1. orthorhombic Ca$_{2}$Cu$_{2}$O$_{5}$ in #33: r2SCAN formation energy -1.87 eV per atom
2. hexagonal CaNi$_{3}$Zn$_{2}$ in #191: r2SCAN (remark: metallic, and in good metals electrons carry most of the heat) electronic thermal conductivity by Wiedemann Franz at 300 K (PBEsol) 67 W/(m K), bulk over shear modulus 1.94, longitudinal sound speed 5.41 km/s, transverse sound speed 2.99 km/s, mean sound speed 3.33 km/s, Debye temperature 406 K, minimum lattice thermal conductivity 1.1 W/(m K)
3. Ti2AlC MAX phase in P63/mmc, dilute In solute: r2SCAN (remark: it replaces Al) heat of solution at saturation 0.07 eV, change of volume 2.7 Å³ per solute atom
4. orthorhombic Sr$_{3}$Al$_{2}$SnSi in #44: r2SCAN permittivity at 633 nm (ε1) 11, permittivity at 633 nm (ε2) 13
5. orthorhombic ordered CdTe$_{0.25}$Se$_{0.75}$ in #25, (100) face, top layer Cd$_{2}$TeSe, then Cd$_{2}$Se$_{2}$, from the bulk band edges: HSE06 surface ionization energy 5.97 eV
6. rhombohedral ZnHf(SO$_{4}$)$_{3}$ in #161: r2SCAN powder d 0.81 pm/V, largest d with pump and harmonic polarised alike 1.15 pm/V, Miller ratio 0.202 pm/V
7. monoclinic La$_{5}$Pd$_{5}$Cu$_{2}$ in #12: r2SCAN nearest neighbours (Pd–Cu) 2.56 Å, nearest neighbours (Pd–Pd) 2.85 Å, nearest neighbours (La–Pd) 2.98 Å, nearest neighbours (La–Cu) 3.05 Å
8. tetragonal NbAlMo$_{6}$ in #123: LDA density of states within about 0.2 eV of the Fermi level 0.875 states/eV per atom
9. tetragonal Tl$_{6}$SBr$_{4}$ in #128: r2SCAN and r2SCAN+rVV10 electronic permittivity 6.35, ionic permittivity 13.5, refractive index 2.52, birefringence 0.125, reflectance below the gap 0.186, electronic polarisability 53.1 Å³ per formula unit
10. CsRbZnSe in F-43m: PBEsol (remark: doubtful: two programs disagree under PBEsol) lowest optical phonon at the zone centre (negative if imaginary) 47.69 cm⁻¹
11. rhombohedral Ca$_{2}$PbUO$_{6}$ in #146: HSE06 calculated least direct gap 3.13 eV, calculated band gap with spin-orbit coupling 2.90 eV, calculated least direct gap with spin-orbit coupling 2.91 eV
12. orthorhombic NaNiPO$_{4}$ in #43: r2SCAN+U calculated band gap 3.53 eV
13. tetragonal Cs$_{2}$AuH$_{2}$I in #123, (211) face: r2SCAN+rVV10 surface energy 0.27 J/m²
14. Ce2ThO6 in I4/mmm: r2SCAN formation energy -3.87 eV per atom
15. K2NaAgF6 in Fm-3m: r2SCAN Curie Weiss temperature -40 K
16. tetragonal ordered Mg$_{0.4}$Cd$_{0.2}$Zn$_{0.4}$Te in #119, Al incorporated on the Zn sublattice (AlZn): DD-RSH-CAM transition level above valence band (+1/-1) 2.60 eV, transition level below conduction band (+1/-1) 0.29 eV
17. monoclinic CaTe$_{2}$O$_{5}$ in #14: r2SCAN shear modulus 18.6 GPa, Young's modulus 46.7 GPa, Poisson ratio 0.25, density 4.56 g/cm³, hydrostatic bulk modulus 29.8 GPa, universal anisotropy index 1.7
18. A15 Ti$_{3}$Pt: r2SCAN mean Bader charge (Ti) 0.93 e, mean Bader charge (Pt) -2.80 e
19. VSi-terminated V$_{3}$Si(001) covered by Ag(111): r2SCAN+rVV10 work of separation 2.66 J/m², work of adhesion (at most twice the metal's surface energy) 2.48 J/m², contact angle 0 degrees, spacing 2.28 Å
20. monoclinic K$_{3}$ScCr$_{2}$S$_{6}$ in #12: r2SCAN electron density of states mass 3.6 m_e, effective density of conduction states at 300 K 1.7e+20 per cm³, distance to the next conduction band of its spin 0.03 eV, distance to the conduction bottom of the other spin 0.15 eV, hole mass 4.0 m_e, hole density of states mass 5.3 m_e
21. CsCu2F7 in C2/c: r2SCAN nearest neighbours (Cu–F) 1.73 Å, nearest neighbours (Cs–F) 2.97 Å
22. CuSbS3 in P21/c, temperature: 300: r2SCAN+rVV10 lattice thermal conductivity in its best direction at 300 K by the Boltzmann equation in r2SCAN 1.14 W/(m K), mean lattice thermal conductivity with one isotope of each element at 300 K by the Boltzmann equation in r2SCAN 1.00 W/(m K), share of the heat-carrying phonons' scattering that is by four-phonon collisions at 300 K by the Boltzmann equation in r2SCAN 11.7 %, free path beyond which half of the heat is carried at 300 K by the Boltzmann equation in r2SCAN 21.6 nm, lattice thermal conductivity along a at 300 K by the Boltzmann equation in r2SCAN 1.13 W/(m K), lattice thermal conductivity along b at 300 K by the Boltzmann equation in r2SCAN 0.89 W/(m K)
23. monoclinic As$_{2}$Te$_{3}$, conduction-band electrons: HSE06 with spin–orbit coupling Seebeck coefficient at 900 K (doping 1e+18 per cm³) -240 μV/K, Seebeck coefficient at 900 K (doping 1e+19 per cm³) -360 μV/K, Seebeck coefficient at 900 K (doping 1e+20 per cm³) -214 μV/K, Seebeck coefficient at 900 K (doping 1e+21 per cm³) -95 μV/K
24. triclinic Pb$_{2}$Mn$_{2}$CrO$_{9}$ in #2: r2SCAN+U other spins edge below the valence band top 0.37 eV, other spins edge above the conduction band bottom 0.20 eV